DFT results

[r²SCAN+rVV10 shifted to the HSE06 gap] C5H5Cl2CuNO (space group P21/c): threshold energy for direct absorption of 1 per micrometer = 3.18 eV, theoretical offset of the absorption onset above the band gap = 0.02 eV, threshold energy for direct absorption of 10 per micrometer = 3.23 eV, α_direct at λ = 589 nm = 0.00 per μm, maximum theoretical PV efficiency for a 0.5-micrometer-thick absorber (direct absorption only) = 2.5 %